Crystal; Space group; Functional; Result
TiSe2O5; C2/c; r2SCAN+U+rVV10; "electron density-of-states effective mass 4.7 mₑ; electron effective density of states (Nc) at room temperature 2.5e+20 per cm³; spacing of the two lowest CBs 0.43 eV; hole effective mass 1.6 mₑ; hole DOS mass m_dh 2.5 mₑ; N_v at room temperature 9.6e+19 per cm³"
(NO2)OsF6; Cmmm; r2SCAN+rVV10; "electron density-of-states effective mass 11 mₑ; electron effective density of states (Nc) at room temperature 8.9e+20 per cm³; separation between the lowest conduction band and the next one of the same spin 0.03 eV; hole DOS mass m_dh 36 mₑ; N_v at room temperature 5.3e+21 per cm³; energy separation to the next valence band of the same spin 0.00 eV"
K2LaIO6; Fm-3m; r2SCAN; "electron density-of-states effective mass 1.2 mₑ; electron effective density of states (Nc) at room temperature 3.2e+19 per cm³; spacing of the two lowest CBs 2.24 eV; hole effective mass 2.7 mₑ; hole DOS mass m_dh 10 mₑ; N_v at room temperature 8.5e+20 per cm³"
double perovskite Ba2HoTaO6; -; r2SCAN; "electron density-of-states effective mass 2.4 mₑ; electron effective density of states (Nc) at room temperature 9.3e+19 per cm³; spacing of the two lowest CBs 0.00 eV; hole effective mass 2.2 mₑ; hole DOS mass m_dh 7.3 mₑ; N_v at room temperature 4.9e+20 per cm³"
Rb3NaAu2Sb2; Pm; r2SCAN+rVV10; "electron density-of-states effective mass 0.42 mₑ; electron effective density of states (Nc) at room temperature 6.9e+18 per cm³; spacing of the two lowest CBs 0.78 eV; hole effective mass 2.2 mₑ; hole DOS mass m_dh 4.1 mₑ; N_v at room temperature 2.1e+20 per cm³"
Ca3(PO4)2; P21/c; r2SCAN; "electron density-of-states effective mass 0.60 mₑ; electron effective density of states (Nc) at room temperature 1.2e+19 per cm³; spacing of the two lowest CBs 1.13 eV; hole effective mass 10 mₑ; hole DOS mass m_dh 13 mₑ; N_v at room temperature 1.2e+21 per cm³"
C7H2F4N2O; P21/c; r2SCAN+rVV10; "electron density-of-states effective mass 0.71 mₑ; electron effective density of states (Nc) at room temperature 1.5e+19 per cm³; spacing of the two lowest CBs 0.46 eV; hole effective mass 6.4 mₑ; hole DOS mass m_dh 8.5 mₑ; N_v at room temperature 6.3e+20 per cm³"
Li3La2NpSe6; C2/m; r2SCAN+rVV10; "electron density-of-states effective mass 1.2 mₑ; electron effective density of states (Nc) at room temperature 3.3e+19 per cm³; separation between the lowest conduction band and the next one of the same spin 0.37 eV; hole effective mass 7.2 mₑ; hole DOS mass m_dh 5.1 mₑ; N_v at room temperature 2.9e+20 per cm³"
LiSrGdSe3; C2/m; r2SCAN+rVV10; "electron density-of-states effective mass 0.47 mₑ; electron effective density of states (Nc) at room temperature 8.2e+18 per cm³; separation between the lowest conduction band and the next one of the same spin 0.71 eV; hole effective mass 0.96 mₑ; hole DOS mass m_dh 2.0 mₑ; N_v at room temperature 6.9e+19 per cm³"
Fe2CrO5; Cmcm; r2SCAN+U; "electron density-of-states effective mass 13 mₑ; electron effective density of states (Nc) at room temperature 1.2e+21 per cm³; separation between the lowest conduction band and the next one of the same spin 0.00 eV; hole effective mass 4.3 mₑ; hole DOS mass m_dh 7.3 mₑ; N_v at room temperature 5e+20 per cm³"
PbNiUO6; P312; r2SCAN+U; "electron density-of-states effective mass 2.0 mₑ; electron effective density of states (Nc) at room temperature 7e+19 per cm³; separation between the lowest conduction band and the next one of the same spin 0.43 eV; hole effective mass 2.9 mₑ; hole DOS mass m_dh 8.8 mₑ; N_v at room temperature 6.5e+20 per cm³"
Na3Mn3GeO8; C2/m; r2SCAN+U; "electron density-of-states effective mass 2.5 mₑ; electron effective density of states (Nc) at room temperature 1e+20 per cm³; separation between the lowest conduction band and the next one of the same spin 0.16 eV; separation between the spin-up and spin-down conduction band minima 0.05 eV; hole effective mass 3.9 mₑ; hole DOS mass m_dh 5.6 mₑ"